{"formula": "RuBaAs", "sg": "P4/nmm", "xc": "HSE06+D3(BJ)", "unit cell volume (Z = 2) [Å³]": 158.9}
{"formula": "1T-tantalum disulfide", "xc": "rev-vdW-DF2", "unit-cell volume [Å³]": 57.33, "number of atoms in the cell": 3}
{"formula": "Ga₃Mo₃Nb₃Ti₂Sc", "sg": "Cmm2", "xc": "PET-OMAD-S (machine-learned potential)", "unit cell volume [Å³]": 387.9, "number of atoms in the cell": 24}
{"formula": "Mo₃TaO₈", "sg": "R3̄", "xc": "SevenNet-0 (machine-learned potential)", "unit cell volume (hexagonal axes) [Å³]": 404.1, "number of formula units Z": 3}
{"formula": "Sn2Hg2ZnS5", "sg": "I-4m2", "xc": "DFT-PBEsol", "cell volume V [Å³]": 523.4, "number of formula units Z": 2}
{"formula": "Sn₃Cd₂S₃Se₂", "sg": "R3̄m", "xc": "DFT-PBEsol", "unit cell volume (hexagonal axes, Z = 3) [Å³]": 696.1, "volume per atom [Å³]": 23.20}
{"formula": "RuUSi", "sg": "Pnma", "xc": "DFT (r2SCAN)", "volume of the conventional unit cell (12 atoms) [Å³]": 206.2, "volume per atom [Å³]": 17.18}
{"formula": "zinc-blende mercury selenide", "xc": "DFT (r2SCAN)", "volume of the unit cell (8 atoms) [Å³]": 237.6}
{"formula": "MoWSr₆O₁₂", "sg": "R3̄", "xc": "DFT (r2SCAN)", "unit cell volume (hexagonal axes, 60 atoms) [Å³]": 958.2, "volume per atom [Å³]": 15.97}
{"formula": "LiTi₂", "sg": "I4/mmm", "xc": "DFT-PBE", "volume of the conventional unit cell (6 atoms) [Å³]": 109.7}
{"formula": "LaIn2Ge2", "sg": "P-3m1", "xc": "DFT (LDA)", "cell volume V [Å³]": 123.8, "number of atoms in the cell": 5}
{"formula": "Co₃Ba₂F₁₀", "sg": "C2/m", "xc": "r2SCAN+U", "cell volume V (Z = 4) [Å³]": 823.8, "volume per atom [Å³]": 13.73}
{"formula": "barium phosphide (Ba₃P₂)", "sg": "I4̄2d", "xc": "hybrid DFT (HSE06)", "volume of the unit cell (80 atoms) [Å³]": 2850}
{"formula": "AcNaCs₂Cl₆", "sg": "Fm3̄m", "xc": "r2SCAN0", "cell volume (40 atoms) [Å³]": 1390}
{"formula": "NbTlLi₆O₆", "sg": "R3̄m", "xc": "DFT (r2SCAN)", "unit cell volume (hexagonal axes, 42 atoms) [Å³]": 426.7, "volume per atom [Å³]": 10.16}
{"formula": "L12 TaRh3", "sg": "Pm-3m", "xc": "DFT-PBEsol", "conventional cell volume [Å³]": 56.89, "number of formula units Z": 1}
{"formula": "diiron silicide (Fe₂Si)", "sg": "P3̄m1", "xc": "CHGNet 0.3.0 (machine-learned potential)", "unit cell volume (6 atoms) [Å³]": 64.95, "volume per atom [Å³]": 10.82}
{"formula": "Ca4Mn2Al2O11", "sg": "Fmmm", "xc": "r2SCAN+U", "unit cell volume (152 atoms) [Å³]": 1654}
{"formula": "Al₁₂Mo", "sg": "Im3̄", "xc": "EAM (force field)", "unit-cell volume (Z = 2) [Å³]": 474.6, "volume per atom [Å³]": 18.25}
{"formula": "AgCu₄Y", "sg": "F4̄3m", "xc": "DFT-PBEsol", "unit cell volume (24 atoms) [Å³]": 348.0, "volume per atom [Å³]": 14.50}
{"formula": "cubic perovskite HgCsF₃", "sg": "Pm3̄m", "xc": "HSEsol", "unit cell volume (5 atoms) [Å³]": 93.75}
{"formula": "GaInNAs", "sg": "R3m", "xc": "PBE+D3(BJ)", "unit cell volume (hexagonal axes, Z = 3) [Å³]": 229.3, "volume per atom [Å³]": 19.11}
{"formula": "Zn₂Hg₂BeS₅", "sg": "C222₁", "xc": "DFT (r2SCAN)", "unit cell volume [Å³]": 829.5, "number of atoms in the cell": 40}
{"formula": "Li4CaP2", "sg": "R-3m", "xc": "DFT (r2SCAN)", "cell volume V (hexagonal axes, 21 atoms) [Å³]": 346.4}
{"formula": "PbBaO₂", "sg": "Pma2", "xc": "DFT-PBEsol", "conventional cell volume (8 atoms) [Å³]": 156.3}
{"formula": "wurtzite zinc telluride", "xc": "PBE+SOC", "volume of the conventional unit cell (4 atoms) [Å³]": 117.5}
{"formula": "Li2Y3CoC3", "sg": "P42/mmc", "xc": "DFT (r2SCAN)", "unit cell volume (Z = 2) [Å³]": 286.9, "volume per atom [Å³]": 15.94}
{"formula": "corundum vanadium sesquioxide", "xc": "DFT-PBEsol", "unit cell volume (hexagonal axes) [Å³]": 281.9, "number of atoms in the cell": 30}
{"formula": "Ni₂TaSe₃", "sg": "P2₁/m", "xc": "r2SCAN+rVV10", "unit-cell volume (12 atoms) [Å³]": 230.4}
{"formula": "AgCu₂LiCl₄", "sg": "I4̄", "xc": "PET-OMAD-S (machine-learned potential)", "unit-cell volume [Å³]": 327.1, "number of atoms in the cell": 16}
{"formula": "TiBiO₃", "sg": "P4₁2₁2", "xc": "r2SCAN+U+rVV10", "unit cell volume [Å³]": 539.6, "number of atoms in the cell": 40, "volume per atom [Å³]": 13.49}
{"formula": "LiSbSeTe", "sg": "P3m1", "xc": "SevenNet-l3i5 (machine-learned potential)", "volume of the unit cell [Å³]": 104.8, "number of atoms in the cell": 4}